- K6Mg3As4S16 in I-43d, temperature: 300: r²SCAN lattice thermal conductivity along the most conductive direction at room temperature (BTE, r2SCAN) 0.89 W/mK, lattice contribution to the thermal conductivity at room temperature (directional average, single isotope per element, r2SCAN + BTE) 0.90 W/mK, four-phonon scattering fraction for heat-carrying modes at room temperature from the Boltzmann transport equation with r2SCAN 9.6 %, thermal-conductivity-weighted median phonon mean free path at room temperature from r2SCAN BTE calculations 50.7 nm, lattice thermal conductivity κa at room temperature from r2SCAN BTE calculations 0.89 W/mK, lattice thermal conductivity along the b axis at room temperature (BTE, r2SCAN) 0.89 W/mK
- BaSrZrPdO6 in F-43m: mBEEF ΔEf -2.67 eV per atom
- monoclinic FeSn(PO4)2(001) surface in P2_1/m, terminated by O over P, from the bulk band edges: HSE VBM depth below vacuum 8.76 eV
- rock-salt cesium hydride in Fm-3m: HSE lattice parameter a 6.390 angstrom [experiment: a = 6.38 Å (NaCl type (B1))]
- hexagonal Ho3CuGeS7 in P6_3: r²SCAN square root of the per-axis mean-square displacement (MSD) of Ho at 0 K 0.036 angstrom, square root of the per-axis mean-square displacement (MSD) of Cu at 0 K 0.050 angstrom, square root of the per-axis mean-square displacement (MSD) of Ge at 0 K 0.039 angstrom, square root of the per-axis mean-square displacement (MSD) of S at 0 K 0.050 angstrom
- wurtzite gallium(III) phosphide, pressurized to 2 GPa: HSE (remark: doubtful) effective mass of electrons 0.31 mₑ [experiment: GaP (F-43m): electron mass 0.25 m_e (n-type, cyclotron mass, B along [100], pulsed-field cyclotron resonance)]
- rhombohedral Rb3(B12H12)Br in R-3m, hole-type charge carriers: r²SCAN with spin–orbit coupling Seebeck coefficient α for a doping density of 1e+18/cm³ at 900 K 789 μV/K, Seebeck coefficient α for a doping density of 1e+19/cm³ at 900 K 591 μV/K, Seebeck coefficient α for a doping density of 1e+20/cm³ at 900 K 392 μV/K, Seebeck coefficient α for a doping density of 1e+21/cm³ at 900 K 191 μV/K
- hexagonal potassium antimonide in P6_3/mmc: r²SCAN lowest Γ-point phonon frequency excluding acoustic modes (imaginary reported as negative) 39.36 cm-1
- PbIn2NpBr8 in P2/m: r²SCAN+U ΔEf -1.17 eV per atom
- tetragonal CaCuAgSi2 in I-4m2: r²SCAN bulk resistivity times mean free path along the axis where the product is largest 16.1 ×10⁻¹⁶ Ω m²
- tetragonal ZrCuAl2 in P4/mmm: GGA-PBEsol lowest Γ-point phonon frequency excluding acoustic modes (imaginary reported as negative) 115.2 cm-1, basal-plane resistivity due to electron-phonon scattering at room temperature 16.73 micro-ohm cm, phonon-induced electrical resistivity in the c direction at room temperature 11.57 micro-ohm cm, λep 0.262, electronic mean free path at room temperature 10.93 nm
- tetragonal MnCo4 in I4/mmm: r²SCAN magnetic moment per atom 2.20 Bohr magnetons per atom
- orthorhombic BaSrHgAs2 in Cmc2_1, with the lattice vectors of BaSrHgP2: GGA-PBEsol lowest Γ-point phonon frequency excluding acoustic modes (imaginary reported as negative) 54.08 cm-1
- Li2SrGeSe4 in I-42m: r²SCAN Vzz(Li) 0.176 ×10²¹ V/m², η of the EFG at Li 0.00, Li quadrupolar coupling constant CQ (absolute value) 0.171 MHz, highest Li NQR frequency 0.085 MHz, Vzz(Sr) -0.95 ×10²¹ V/m², η of the EFG at Sr 0.00
- Ru2FeSi in P4/mmm: r²SCAN with spin–orbit coupling orbital moment of Fe for c-axis magnetisation 0.051 Bohr magnetons
- hexagonal CaBe3O4 in P-62c: HSE computed smallest valence-to-conduction band separation at the same k-point 5.47 eV
- chalcopyrite BeGeP2: a search for surface states (r²SCAN) (remark: may differ on a face or cut of like energy) computed energy depth to which empty surface states extend into the bandgap 0.44 eV, computed extension of filled surface states into the gap from the valence band edge 0.00 eV, computed combined extension of occupied and unoccupied surface states into the gap 0.44 eV
- tetragonal TaNiRh2 in P4/mmm: r²SCAN unsigned on-site spin magnetic moment (Ni, w/ SOC) 0.48 Bohr magnetons, unsigned on-site spin magnetic moment (Rh, w/ SOC) 0.20 Bohr magnetons, total spin magnetization with SOC 0.68 μB per formula unit
- tetragonal Ca2MgCu4Si3 in P-4m2: r²SCAN ⟨q_Bader⟩(Ca) 1.39 e, ⟨q_Bader⟩(Mg) 1.51 e, ⟨q_Bader⟩(Cu) -0.65 e, ⟨q_Bader⟩(Si) -0.56 e
- monoclinic Pd4Au3In2 in C2/m: HSEsol density of states within about 0.4 eV of the Fermi energy 0.246 states/eV per atom
- Tl2TiO3 in Pnma, at 300 K: r²SCAN lattice thermal conductivity 1.0 W/mK, isotopically pure lattice thermal conductivity 1.0 W/mK, lattice thermal conductivity including grain-boundary scattering (100 nm grains) 0.90 W/mK, lattice thermal diffusivity αL 0.57 mm²/s, isochoric heat capacity per unit volume 1.79 MJ/(m³ K), heat-capacity-weighted mean anharmonic linewidth relative to frequency (%) 6.1
- tetragonal YHf2Rh3 in P4/mmm: PET-OMat-S (machine-learned potential) ΔEf -0.88 eV per atom
- triclinic C26H16F8P2 in P-1: r²SCAN+rVV10 Vzz(P) -14.0 ×10²¹ V/m², η of the EFG at P 0.19
- tetragonal Ba2SeH2 in I4/mmm: HSE lowest Γ-point phonon frequency excluding acoustic modes (imaginary reported as negative) 70.91 cm-1
- BaBi2O5 in Cmcm: r²SCAN αs (opaque sample) 73 %, light transmittance τv of a 10 nm layer 87 %, bandwidth of hyperbolic dispersion 0.62 eV, interband ε2 averaged over 800–2500 nm 10
- orthorhombic TiHfMoC3 in Imm2: r²SCAN+SOC density of states within about 0.2 eV of the Fermi energy 0.316 states/eV per atom
- monoclinic Sc2Fe17C2 in C2/m: r²SCAN Sc atomic magnetic moment μ(Sc) -0.26 Bohr magnetons, C atomic magnetic moment μ(C) -0.12 Bohr magnetons
- MgCd in P-6m2, no spin: r²SCAN modulus of rigidity 20.5 GPa, Young's modulus of elasticity 53.9 GPa
- CrIr3 in Pmmn: r²SCAN plasma energy ħω_p 4.73 eV, vF,rms 3.60 ×10⁵ m/s, ρλ 8.59 ×10⁻¹⁶ Ω m², lowest free-carrier plasma energy 3.98 eV, maximum plasma energy ħω_p 5.58 eV, ρλ product along the best axis 6.32 ×10⁻¹⁶ Ω m²
- tetragonal Ba2Zn3InGa4 in P-4m2: r²SCAN Ba 5p orbital occupancy per atom 5.9, barycentre of the filled part of the Ba 5p band referenced to the Fermi energy -13.38 eV, Zn 3d orbital occupancy per atom 10, barycentre of the filled part of the Zn 3d band referenced to the Fermi energy -7.32 eV, In 5s orbital occupancy per atom 1.1, barycentre of the filled part of the In 5s band referenced to the Fermi energy -5.92 eV
- tetragonal LaCo2C2 in I4/mmm: r²SCAN average volume per atom 12.1 Å³ per atom
- monoclinic LaTaN2O(010) surface in P2_1/m, t_film = 5.8 Å: HSE VBM depth below vacuum 4.73 eV